Calculated properties

[PET-MAD-S 1.6 (machine-learned potential)] rock-salt CsH: unit cell volume (Z = 4) = 259.2 Å³
[PET-OMat-S (machine-learned potential)] InAlAs2 (P3m1): volume of the unit cell = 105.8 Å³, number of formula units Z = 1
[CHGNet 0.3.0 (machine-learned potential)] Sn4Se3S (Pm-3m): volume of the unit cell = 217.2 Å³, number of atoms in the cell = 8
[HSE] lanthanum yttrium oxide LaYO3 (R-3): unit-cell volume (hexagonal axes) = 478.9 Å³, number of formula units Z = 6, volume per atom = 15.96 Å³
[r2SCAN+rVV10] NiAlSi2 (R-3m): volume of the conventional unit cell (hexagonal axes) = 2177 Å³, number of formula units Z = 36
[GGA-PBE] Ni (Im-3m): volume of the conventional unit cell = 21.98 Å³, number of atoms in the cell = 2
[GGA-PBEsol] intermetallic NbCo2Sn (Fm-3m): cell volume V (Z = 4) = 225.3 Å³
[SevenNet-0 (machine-learned potential)] copper bismuth oxide CuBiO3 (R-3c): unit cell volume (hexagonal axes) = 424.8 Å³, number of atoms in the cell = 30
[PET-OMAD-S (machine-learned potential)] intermetallic Cd5Cu (P4/mmm): unit-cell volume (6 atoms) = 113.0 Å³, volume per atom = 18.84 Å³
[MACE-MPA-0 (machine-learned potential)] Ti2Ta2Nb2C3 (C2/m): conventional cell volume (Z = 2) = 247.5 Å³, volume per atom = 13.75 Å³
[r²SCAN] intermetallic Ti3MnIr4 (P4/mmm): unit cell volume = 118.1 Å³, number of formula units Z = 1, volume per atom = 14.76 Å³
[r²SCAN] TcO(SO4)·H2O (P-1): volume of the conventional unit cell = 230.4 Å³, number of formula units Z = 2
[r²SCAN] barium bismuth oxide BaBiO3 (Pnnm): unit cell volume (40 atoms) = 694.8 Å³
[r²SCAN] LiAm(CO3)2 (C2/c): volume of the unit cell = 434.4 Å³, number of formula units Z = 4, volume per atom = 10.86 Å³
[HSEsol] CrWSi4 (F222): volume of the unit cell (24 atoms) = 295.1 Å³
[GGA-PBEsol] titanium tin oxide Ti2SnO6 (Ima2) (remark: doubtful: two programs disagree under PBEsol): unit cell volume (36 atoms) = 701.9 Å³, volume per atom = 19.50 Å³
[r2SCAN+D3(BJ)] strontium vanadium iodide SrVI4 (P2/m): unit-cell volume (Z = 1) = 231.3 Å³
[HSE] GeSi4C5 (Cm): unit cell volume = 223.1 Å³, number of formula units Z = 2, volume per atom = 11.15 Å³
[HSE] copper nickel oxide CuNi2O3 (Ama2): cell volume = 225.1 Å³, number of atoms in the cell = 24, volume per atom = 9.380 Å³
[r²SCAN] Cs2RuO2Cl4 (I4/mmm): unit cell volume (18 atoms) = 527.0 Å³
[HSE06+D3(BJ)] Nb3SeTe8 (C2/m): unit cell volume = 604.2 Å³, number of formula units Z = 2
[r²SCAN] yttrium thallium carbide Y2TlC (P63/mmc): volume of the unit cell (Z = 2) = 184.0 Å³
[r²SCAN] half-Heusler TiPdSb: cell volume = 241.3 Å³, number of atoms in the cell = 12, volume per atom = 20.11 Å³
[rev-vdW-DF2] TaNi3 (Pm-3n): volume of the unit cell (8 atoms) = 99.16 Å³, volume per atom = 12.39 Å³
[r2SCAN+rVV10] copper manganese oxide CuMnO3 (P-1): volume of the unit cell = 95.20 Å³, number of atoms in the cell = 10
[optPBE-vdW] HfTa2CN2 (I4mm): unit cell volume = 137.0 Å³, number of formula units Z = 2
[DFT-LDA] sodium gold fluoride NaAuF4 (I4/mcm): volume of the conventional unit cell = 303.2 Å³, number of formula units Z = 4, volume per atom = 12.64 Å³
[SCAN] intermetallic SrAgPt2Sn (I-4m2): volume of the conventional unit cell = 216.4 Å³, number of formula units Z = 2
[MACE-MPA-0 (machine-learned potential)] lead tungsten oxide Pb3W2O9 (R-3c): conventional cell volume (hexagonal axes) = 1288 Å³, number of formula units Z = 6
[SevenNet-l3i5 (machine-learned potential)] AlSiO3 (P-31m): cell volume V = 113.0 Å³, number of atoms in the cell = 10, volume per atom = 11.30 Å³
[r²SCAN] intermetallic LaNiBi (P63/mmc): unit-cell volume = 150.2 Å³, number of atoms in the cell = 6, volume per atom = 25.03 Å³
[DFT-LDA] rock-salt TiC (Fm-3m): volume of the conventional unit cell (8 atoms) = 77.43 Å³, volume per atom = 9.678 Å³